First-principles data

Q: What does DFT (r2SCAN) give for Zr3Si (P42/n, No. 86)?
A: The isochoric heat capacity (50 K) is 25.2 J/(mol K), the isochoric heat capacity (100 K) is 59.6 J/(mol K), the isochoric heat capacity (200 K) is 85.2 J/(mol K), the isochoric heat capacity (298 K) is 92.4 J/(mol K), the isochoric heat capacity (600 K) is 98.0 J/(mol K) and the isochoric heat capacity (1000 K) is 99.2 J/(mol K).

Task: estimate the DFT (r2SCAN) result for RuMnSrAs2 (I-4m2, No. 119).
Answer: energy above hull 104 meV/atom, cohesive energy 4.16 eV/atom, states at Fermi level 0.44 per eV per atom, unenhanced Sommerfeld coefficient 5.25 mJ/(mol K²) and density 6.52 g/cm³